Calculated properties

Crystal & Symmetry & Method & Optical reflectivity R at 450 nm [%] & Optical reflectivity R at 550 nm [%] & Optical reflectivity R at 633 nm [%] & Optical reflectivity R at 650 nm [%] \\
\hline
V7Co & I4/mmm, no. 139 & r2SCAN & 53 & 60 & 65 & 65 \\
MnTeO2 & R-3m & r2SCAN+U & 55 & 60 & 63 & 63 \\
Zr2Ni3AgAl2 & P3m1, no. 156 & r2SCAN & 48 & 49 & 45 & 44 \\
Sr2Pt4GeSb3 & P-4m2, no. 115 & r2SCAN & 40 & 50 & 53 & 53 \\
VCoNiPt & Pmmm, no. 47 & r2SCAN & 68 & 70 & 70 & 69 \\
Ba2Mg3In4Ga & P-4m2, no. 115 & r2SCAN & 59 & 55 & 57 & 57 \\
Nb4Mn3Ru & Pmmm, no. 47 & r2SCAN & 61 & 63 & 61 & 61 \\
Sr4AuIn3 & P4/mmm, no. 123 & r2SCAN & 56 & 57 & 64 & 64 \\